crystal; symmetry; method; unit-cell volume [Å³]; number of formula units Z; volume per atom [Å³]
Ta2NbSb; P42/mmc; GGA-PBEsol; 143.7; 2; 17.97
RuZr2; P4/mmm; r²SCAN; 114.9; 2; 19.15